DFT (PBEsol) predicts that hexagonal CuPt [P-6m2] has a unit cell volume (Z = 1) of 26.88 Å³.
r2SCAN+rVV10 gives orthorhombic Na2P2Sn [Cmc2_1] a unit cell volume of 467.2 Å³ and a number of formula units Z of 4.